DFT results

When tetragonal Mg₂Rh₄SnGe (P4/mmm) is calculated with r²SCAN, the unscreened Drude plasma frequency ħω_p is 4.39 eV, the lowest volume plasmon energy Ep is 18.97 eV, the solar energy absorption of an opaque layer is 48 %, the visible transmittance T_vis at a film thickness of 10 nm is 28 %, the width of the energy range where the principal components of Re ε differ in sign is 0.00 eV and the average interband dielectric loss factor ε″ over the 800–2500 nm band is 22.
We ran r²SCAN on cubic Pd₄AuSe₈ (F-43m) and found that its unscreened Drude plasma frequency ħω_p is 2.28 eV, its lowest volume plasmon energy Ep is 18.25 eV, its solar energy absorption of an opaque layer is 49 %, its visible transmittance T_vis at a film thickness of 10 nm is 24 % and its average interband dielectric loss factor ε″ over the 800–2500 nm band is 18.
When RuO2F2 (P41212) is calculated with r²SCAN, the unscreened Drude plasma frequency ħω_p is 1.72 eV, the lowest unscreened intraband plasma energy over electric-field directions is 1.17 eV, the lowest volume plasmon energy Ep is 4.28 eV, the width of the transparency window above the plasmon is 0.00 eV, the solar energy absorption of an opaque layer is 50 % and the visible transmittance T_vis at a film thickness of 10 nm is 52 %.
When Au5Zn3In (P63/mcm) is calculated with r²SCAN, the unscreened Drude plasma frequency ħω_p is 6.64 eV, the lowest unscreened intraband plasma energy over electric-field directions is 6.54 eV, the lowest volume plasmon energy Ep is 11.41 eV, the −ε′/ε″ (633 nm) is 1.2, the solar energy absorption of an opaque layer is 20 % and the visible transmittance T_vis at a film thickness of 10 nm is 24 %.
When tetragonal Sc₃Pd₁₂Sb (P4/mmm) is calculated with r²SCAN, the unscreened Drude plasma frequency ħω_p is 3.18 eV, the lowest unscreened intraband plasma energy over electric-field directions is 2.68 eV, the lowest volume plasmon energy Ep is 9.34 eV, the solar energy absorption of an opaque layer is 43 %, the visible transmittance T_vis at a film thickness of 10 nm is 14 % and the width of the energy range where the principal components of Re ε differ in sign is 0.00 eV.
When orthorhombic Ta₂C (Pnnm) is calculated with r²SCAN, the unscreened Drude plasma frequency ħω_p is 3.36 eV, the lowest unscreened intraband plasma energy over electric-field directions is 3.22 eV, the lowest volume plasmon energy Ep is 22.55 eV, the solar energy absorption of an opaque layer is 47 %, the visible transmittance T_vis at a film thickness of 10 nm is 25 % and the width of the energy range where the principal components of Re ε differ in sign is 0.00 eV.